Simulation summary

Within r2SCAN+rVV10 with HSE06 band edges, antisite Na on the K sublattice in K₃Na₂SnP₃ (space group Cmce) (8f site at (0, 0.24, 0.18)) is found to have a (+1/0) thermodynamic transition level above the valence band edge of 0.11 eV and a (+1/0) thermodynamic transition level below the conduction band edge of 1.71 eV.
Within r2SCAN+rVV10 with HSE06 band edges, a Cr substitutional on Pt in Rb₂Pt₃S₄ (space group Fmmm) (8e Wyckoff site, (x, y, z) = (0.25, 0.25, 0)) (remark: further charges may be stable) is found to have a (+1/0) thermodynamic transition level above the valence band edge of 0.46 eV and a (+1/0) thermodynamic transition level below the conduction band edge of 1.91 eV.
Within DFT-HSE06, Be on Ga's site next to Ca on Ga's site in wurtzite GaN (space group P63mc) is found to have a (0/-1) thermodynamic transition level above the valence band edge of 0.82 eV, a (0/-1) thermodynamic transition level below the conduction band edge of 2.38 eV, a (-1/-2) thermodynamic transition level above the valence band edge of 1.41 eV and a (-1/-2) thermodynamic transition level below the conduction band edge of 1.79 eV.
A vanadium substitutional on La in La₄Si₂O₇S₃ (space group I4₁/amd) (Wyckoff site 16h, x = 0, y = 0.01, z = 0.34) was studied in r2SCAN with HSE06 band edges (remark: further charges may be stable), where its (-1/-3) thermodynamic transition level above the valence band edge equals 3.62 eV and its (-1/-3) thermodynamic transition level below the conduction band edge equals 0.12 eV.
A W substitutional on Ta in Ba₂YTaO₆ (space group Fm3̄m) was studied in DFT-HSE06 (remark: The perfect crystal gains by a distortion that a defect or a carrier set off in another calculation, so it is probably unstable at 0 K, and these numbers are for the undistorted form), where its (+1/0) thermodynamic transition level above the valence band edge equals 3.66 eV, its (+1/0) thermodynamic transition level below the conduction band edge equals 1.30 eV, its (0/-1) thermodynamic transition level above the valence band edge equals 4.13 eV, its (0/-1) thermodynamic transition level below the conduction band edge equals 0.84 eV, its (-1/-2) thermodynamic transition level above the valence band edge equals 4.69 eV and its (-1/-2) thermodynamic transition level below the conduction band edge equals 0.27 eV.
Within DFT-HSE06, Ga vacancy in GaAlP2 (space group R3m) (remark: further charges may be stable) is found to have a (-2/-3) thermodynamic transition level above the valence band edge of 1.48 eV and a (-2/-3) thermodynamic transition level below the conduction band edge of 0.78 eV.
Within DFT-r2SCAN, the complex formed by a P substitutional on Te and an interstitial H atom in zinc-blende ZnTe is found to have a (0/-2) thermodynamic transition level above the valence band edge of 1.58 eV.
An O substitutional on P in Ag₃P₁₁ (space group Cm) (site at 0.81 0 0.04, multiplicity 2, Wyckoff letter a) was studied in DFT-HSE06, where its (+1/-1) thermodynamic transition level above the valence band edge equals 0.89 eV and its (+1/-1) thermodynamic transition level below the conduction band edge equals 0.56 eV.
C on O's site next to Zr on In's site in bixbyite In2O3 (space group Ia-3) was studied in PBE0 (remark: C_O–Zr_In(+7) may not be converged; the host may rearrange around C_O–Zr_In(+5); C_O–Zr_In(+5) may not be converged), where its (+7/+5) thermodynamic transition level above the valence band edge equals 1.42 eV.
A Li vacancy defect in K₂LiGaF₆ (space group Fm3̄m) was studied in DD-RSH-CAM (remark: further charges may be stable), where its (+1/-1) thermodynamic transition level above the valence band edge equals 3.85 eV and its (+1/-1) thermodynamic transition level below the conduction band edge equals 9.60 eV.
A Br substitutional on Se in CuAuSe₄ (space group P2₁/m) (2e Wyckoff site, (x, y, z) = (0.65, 0.25, 0.07)) was studied in DD-RSH-CAM (remark: further charges may be stable), where its (+1/0) thermodynamic transition level above the valence band edge equals 0.38 eV and its (+1/0) thermodynamic transition level below the conduction band edge equals 0.02 eV.
Within r2SCAN+rVV10 with HSE06 band edges, F on Te's site in Nb2SiTe4 (space group P21/c) (site 4e at 0.38 0.52 0.62) is found to have a (0/-1) thermodynamic transition level above the valence band edge of 0.27 eV and a (0/-1) thermodynamic transition level below the conduction band edge of 0.10 eV.
Within DFT-HSE06, the complex formed by a Ge substitutional on Y and a N substitutional on O in cubic Y₂O₃ (space group Ia3̄) (remark: some electrons of Ge_Y–N_O(-3) may be the host's own) is found to have a (-2/-3) thermodynamic transition level above the valence band edge of 5.49 eV and a (-2/-3) thermodynamic transition level below the conduction band edge of 0.17 eV.
Within r2SCAN with HSE06 band edges, a Nb vacancy defect in HfNb₃O₆ (space group R3̄) (remark: further charges may be stable) is found to have a (+1/0) thermodynamic transition level above the valence band edge of 0.52 eV, a (+1/0) thermodynamic transition level below the conduction band edge of 1.49 eV, a (0/-1) thermodynamic transition level above the valence band edge of 0.91 eV, a (0/-1) thermodynamic transition level below the conduction band edge of 1.09 eV, a (-1/-2) thermodynamic transition level above the valence band edge of 1.40 eV and a (-1/-2) thermodynamic transition level below the conduction band edge of 0.60 eV.
A vanadium substitutional on Hf in HfO₂ (space group Pca2₁) was studied in DFT-HSE06, where its (+1/0) thermodynamic transition level above the valence band edge equals 1.62 eV, its (+1/0) thermodynamic transition level below the conduction band edge equals 4.46 eV, its (0/-1) thermodynamic transition level above the valence band edge equals 2.34 eV, its (0/-1) thermodynamic transition level below the conduction band edge equals 3.75 eV, its (-1/-2) thermodynamic transition level above the valence band edge equals 4.37 eV and its (-1/-2) thermodynamic transition level below the conduction band edge equals 1.71 eV.
Within DFT-HSE06, a S substitutional on P in tetragonal CdP₂ (8b site (0.02, 0.02, 0.63)) (remark: further charges may be stable) is found to have a (+1/-1) thermodynamic transition level above the valence band edge of 1.58 eV and a (+1/-1) thermodynamic transition level below the conduction band edge of 0.56 eV.
A N substitutional on S in Cu₂ZnSiS₄ (space group Pc) (site at 0.16 0.17 0.5, multiplicity 2, Wyckoff letter a) was studied in DD-RSH-CAM (remark: further charges may be stable), where its (0/-1) thermodynamic transition level above the valence band edge equals 1.48 eV and its (0/-1) thermodynamic transition level below the conduction band edge equals 2.25 eV.
Interstitial Te in CdBeTe2 (space group I-42d) was studied in DFT-HSE06, where its (-1/-2) thermodynamic transition level above the valence band edge equals 2.46 eV and its (-1/-2) thermodynamic transition level below the conduction band edge equals 0.27 eV.
Within r2SCAN with HSE06 band edges, a N substitutional on O in K₂Zr(BO₃)₂ (space group R3̄m) is found to have a (0/-1) thermodynamic transition level above the valence band edge of 2.38 eV and a (0/-1) thermodynamic transition level below the conduction band edge of 2.92 eV.
Interstitial Y in RbYS2 (space group R-3m) was studied in DFT-HSE06, where its (+3/+2) thermodynamic transition level above the valence band edge equals 2.28 eV, its (+3/+2) thermodynamic transition level below the conduction band edge equals 0.99 eV, its (+2/+1) thermodynamic transition level above the valence band edge equals 2.66 eV, its (+2/+1) thermodynamic transition level below the conduction band edge equals 0.61 eV, its (+1/0) thermodynamic transition level above the valence band edge equals 3.13 eV and its (+1/0) thermodynamic transition level below the conduction band edge equals 0.13 eV.
Within DD-RSH-CAM, a Ho vacancy defect in HoAl₃(BO₃)₄ (space group R32) (remark: 4f levels left out) is found to have a (-2/-3) thermodynamic transition level above the valence band edge of 3.50 eV and a (-2/-3) thermodynamic transition level below the conduction band edge of 6.23 eV.
Interstitial H in Ba2TiSnO6 (space group Fm-3m) was studied in DFT-HSE06 (remark: further charges may be stable), where its (+1/0) thermodynamic transition level above the valence band edge equals 3.71 eV, its (+1/0) thermodynamic transition level below the conduction band edge equals 0.77 eV, its (0/-1) thermodynamic transition level above the valence band edge equals 4.42 eV and its (0/-1) thermodynamic transition level below the conduction band edge equals 0.07 eV.
Within DFT-r2SCAN, an aluminum–nitrogen divacancy in 2H-AlN is found to have a (+3/+2) thermodynamic transition level above the valence band edge of -0.24 eV, a (+2/+1) thermodynamic transition level above the valence band edge of 0.69 eV, a (+1/0) thermodynamic transition level above the valence band edge of 1.21 eV, a (0/-1) thermodynamic transition level above the valence band edge of 1.72 eV and a (-1/-2) thermodynamic transition level above the valence band edge of 2.03 eV.
Antisite W on the Sc sublattice in Sc₂WO₆ (space group P4₂/mnm) was studied in DFT-HSE06, where its (+3/+2) thermodynamic transition level above the valence band edge equals 3.00 eV, its (+3/+2) thermodynamic transition level below the conduction band edge equals 0.93 eV, its (+2/+1) thermodynamic transition level above the valence band edge equals 3.07 eV, its (+2/+1) thermodynamic transition level below the conduction band edge equals 0.86 eV, its (+1/0) thermodynamic transition level above the valence band edge equals 3.33 eV and its (+1/0) thermodynamic transition level below the conduction band edge equals 0.60 eV.